DFT results

When BaCa(CO3)2 (No. 2) is calculated with r2SCAN, the volume of the conventional unit cell is 282.0 Å³ and the number of atoms in the cell is 20.
When MgCu2-type GdAl2 is calculated with LDA, the volume of the conventional unit cell is 466.1 Å³, the number of atoms in the cell is 24 and the volume per atom is 19.42 Å³.
We ran PBEsol on Sc3Ga (No. 194) and found that its volume of the conventional unit cell is 162.3 Å³ and its number of atoms in the cell is 8.
We ran r2SCAN on Zr7O11N2 (No. 1) and found that its volume of the conventional unit cell is 470.0 Å³ and its number of formula units Z is 2.
When IrSbTe (No. 198) is calculated with r²SCAN+D4, the volume of the conventional unit cell (12 atoms) is 265.2 Å³.
When Cd3SnSe2Te2 (No. 42) is calculated with r2SCAN, the volume of the conventional unit cell (32 atoms) is 863.8 Å³ and the volume per atom is 26.99 Å³.
We ran r2SCAN on Mn2FeGa3 (No. 12) and found that its volume of the conventional unit cell (Z = 2) is 164.4 Å³ and its volume per atom is 13.70 Å³.
We ran HSE06 on ScNb4 (C2/m) and found that its volume of the conventional unit cell (Z = 2) is 187.0 Å³.
We ran r2SCAN on Fe2Ge3 (No. 116) and found that its volume of the conventional unit cell (20 atoms) is 280.0 Å³ and its volume per atom is 14.00 Å³.
We ran r2SCAN on MgPdCl4 (No. 2) and found that its volume of the conventional unit cell (6 atoms) is 133.3 Å³.
When Cu2Mn3O8 (No. 160) is calculated with r²SCAN+U, the volume of the conventional unit cell (hexagonal axes) is 413.0 Å³, the number of atoms in the cell is 39 and the volume per atom is 10.59 Å³.
When Ni5AgCu4Al2 (No. 8) is calculated with MACE-MPA-0 (machine-learned potential), the volume of the conventional unit cell is 291.8 Å³, the number of atoms in the cell is 24 and the volume per atom is 12.16 Å³.
We ran r2SCAN on Zn3CdS2SeTe (No. 8) and found that its volume of the conventional unit cell is 765.5 Å³ and its number of formula units Z is 4.
When cubic Heusler Mn3Ga is calculated with HSE06 (remark: not the ground state; doubtful), the volume of the conventional unit cell (16 atoms) is 264.6 Å³ and the volume per atom is 16.54 Å³.
When MnSiN2 (I-42d) is calculated with r2SCAN, the volume of the conventional unit cell is 169.0 Å³ and the number of atoms in the cell is 16.
When rocksalt InP is calculated with GFN1-xTB (tight binding), the volume of the conventional unit cell (8 atoms) is 160.6 Å³.
We ran LDA on Rb3AlGa2Bi3H3 (No. 146) and found that its volume of the conventional unit cell (hexagonal axes) is 926.6 Å³ and its number of atoms in the cell is 36.
When Fe2CrO3F3 (R-3) is calculated with r²SCAN+U, the volume of the conventional unit cell (hexagonal axes) is 1243 Å³ and the number of formula units Z is 12.
When Ni3Si2 (No. 62) is calculated with PBEsol, the volume of the conventional unit cell (Z = 4) is 229.2 Å³.
When BaY2MnS5 (I4/mcm) is calculated with r2SCAN, the volume of the conventional unit cell (Z = 4) is 813.6 Å³ and the volume per atom is 22.60 Å³.
We ran r2SCAN on B8 BeTe and found that its volume of the conventional unit cell is 77.64 Å³ and its number of atoms in the cell is 4.
When Cu2ZnGeTe4 (No. 121) is calculated with r²SCAN+rVV10, the volume of the conventional unit cell is 428.2 Å³, the number of formula units Z is 2 and the volume per atom is 26.76 Å³.
When C11b WSi2 is calculated with PBE, the volume of the conventional unit cell is 82.03 Å³ and the number of formula units Z is 2.
When VCd3 (No. 221) is calculated with BEEF-vdW (remark: not the ground state), the volume of the conventional unit cell is 83.83 Å³ and the number of formula units Z is 1.